compound	space group	case	theory	remark	result
Ba2MgBi2	Cmc21	-2.4% uniaxial strain along [010]	HSE06	-	computed Eg (direct) 0.924 eV
Sr3Ga4O9	P-1, #2	holes	HSE06+SOC	The holes are so heavy that they may hop rather than move in bands, which the calculation assumes	Seebeck coefficient α for a doping density of 1e+18/cm³ at 600 K 784 uV/K; Seebeck coefficient α for a doping density of 1e+19/cm³ at 600 K 586 uV/K; Seebeck coefficient α for a doping density of 1e+20/cm³ at 600 K 388 uV/K; Seebeck coefficient α for a doping density of 1e+21/cm³ at 600 K 192 uV/K
YbPdH3	Pm-3m, #221	-	r2SCAN	-	electric field gradient Vzz at Yb 0.00 ×10²¹ V/m²; electric field gradient Vzz at Pd 0.00 ×10²¹ V/m²; electric field gradient Vzz at H 0.47 ×10²¹ V/m²; H-site field-gradient asymmetry parameter 0.00; magnitude of CQ(H) 0.032 MHz; highest NQR transition frequency for H 0.024 MHz
(213)-oriented Co2NbSn surface	I4/mmm, #139	-	PBEsol	-	work function 4.5 eV
Ag2Sb	C2/m, #12	-	r2SCAN	-	R(450 nm) 60 %; R(550 nm) 60 %; R(633 nm) 64 %; R(650 nm) 66 %
Ba2PdAuIn4	Amm2	-	r2SCAN	-	rigidity modulus 19.7 GPa; Young's modulus (Y) 51.5 GPa; Poisson ratio (ν) 0.31; density ρ 7.65 g/cm³; bulk modulus 43.2 GPa; universal anisotropy index (5G_V/GR + KV/KR − 6) 0.82
CuGeF6	P-1	-1% biaxial strain in the (001) plane	MS-B86bl	-	magnetization M 0.1 μB/atom
Cs2Pt3Se4	Fmmm	-	r2SCAN and r2SCAN+rVV10	-	total (electronic + ionic) dielectric constant 9